With r2SCAN+U, we obtain for Mn4OF6(201) surface in P4_2/nmc (top layer 3 F, then O, 3 F and 4 Mn) a sphere-integrated magnetic moment of the topmost manganese atoms of 4.14 μB. With DFT-r2SCAN, we obtain for the (110) face of Ti6AuGa intermetallic in Pm-3 (top layer a half-occupied layer of Ti, then 2 Ti and AuGa) a sphere-integrated magnetic moment of the topmost titanium atoms of 0.93 μB. Calculations on the (100) face of titanium vanadium oxide (Ti2VO5) in C2/c (top layer a half-occupied layer of VO, then O) with r2SCAN+U yield a sphere-integrated magnetic moment of the topmost vanadium atoms of 2.03 μB. Calculations on the (103) face of yttrium manganese silicide (YMnSi) in P4/nmm (top layer Si, then Y (out of YMn), Mn (out of YMn) and Si) with DFT-r2SCAN yield a sphere-integrated magnetic moment of the topmost manganese atoms of 3.67 μB.